First-principles data

Within r2SCAN, ordered Ba0.25Ca0.75O (No. 65) is found to have a crystallographic density D_x of 4.259 g cm⁻³, a ⟨d_NN⟩ of 2.450 Å, a lattice constant a of 7.108 Å, a b lattice parameter of 10.02 Å, a lattice constant c of 3.522 Å and a mean distance between the oxygen site and the 6 closest atoms of 2.505 Å.
Within r2SCAN, NaRh5P3 (P4/nmm) is found to have a crystallographic density D_x of 7.71 g cm⁻³, an energy relative to competing phases of 24 meV/atom, a cohesive energy of 5.07 eV per atom and a total DOS at the Fermi energy of 0.36 per eV per atom.
Within r2SCAN+rVV10, amorphous Al76Y14Hf10 oxynitride with 44% N (remark: a learned potential made the glass) is found to have a dens. of 4.303 g cm⁻³, an elastic modulus (E) of 165.134 GPa, an average cation coordination number of 4.579, a mean nearest-neighbour bond distance of 1.972 Å and a per-atom formation energy of -2.468 eV per atom.
UCuAs2 (P4/nmm) was studied in r2SCAN, where its crystallographic density D_x equals 9.87 g cm⁻³. In experiments on it, the density is 10.04 g/cm³ (tetragonal).
CuZn14Hf13O42 (No. 1) was studied in HSE06, where its crystallographic density D_x equals 8.21 g cm⁻³ and its energy relative to competing phases equals 116 meV/atom.
Within r2SCAN+rVV10, amorphous Ta75Ba13Ge12 oxide (remark: a learned potential made the glass) is found to have a dens. of 7.027 g cm⁻³, an elastic modulus (E) of 76.045 GPa, an average cation coordination number of 5.871, a mean nearest-neighbour bond distance of 2.107 Å and a per-atom formation energy of -2.945 eV per atom.
Within r2SCAN, Ni21Pb2P6 (No. 225) (spin polarization neglected) is found to have a crystallographic density D_x of 8.99 g cm⁻³, a cohesive energy of 4.61 eV per atom and a total DOS at the Fermi energy of 0.156 per eV per atom.
Ra2PO2N2H (No. 62) was studied in r2SCAN+D4, where its crystallographic density D_x equals 7.33 g cm⁻³ and its energy relative to competing phases equals -38 meV/atom.
Within r2SCAN+U, SrV13O18 (No. 1) is found to have a crystallographic density D_x of 5.06 g cm⁻³ and an energy relative to competing phases of 3 meV/atom.
SrGa2O4 (P21) was studied in r2SCAN, where its crystallographic density D_x equals 4.78 g cm⁻³, its energy relative to competing phases equals 7 meV/atom and its cohesive energy equals 5.14 eV per atom.
Within r2SCAN+rVV10, amorphous Sb19Te65S16 (remark: a learned potential made the glass) is found to have a dens. of 5.434 g cm⁻³, an elastic modulus (E) of 19.953 GPa, a ⟨CN⟩ of 2.374, a mean nearest-neighbour bond distance of 2.760 Å and a per-atom formation energy of 0.012 eV per atom.
Within PBEsol, B2 RuAl (Pm-3m) is found to have a crystallographic density D_x of 8.07 g cm⁻³, an energy relative to competing phases of -68 meV/atom and a total DOS at the Fermi energy of 0.79 per eV per atom. In experiments on it, the density is 7.95 g/cm³ (B2).